[r2SCAN+rVV10] RbBiO2 (space group C2/c): formation energy per atom = -1.5 eV/atom
[r2SCAN+rVV10] RbBaP (space group No. 194): formation energy per atom = -0.9 eV/atom
[DFT-r2SCAN] Na9Li16Lu6Ir5 (space group Pmm2): formation energy per atom = -0.3 eV/atom
[DFT-PBE] CsTl4Br5 (space group No. 166): formation energy per atom = -1.0 eV/atom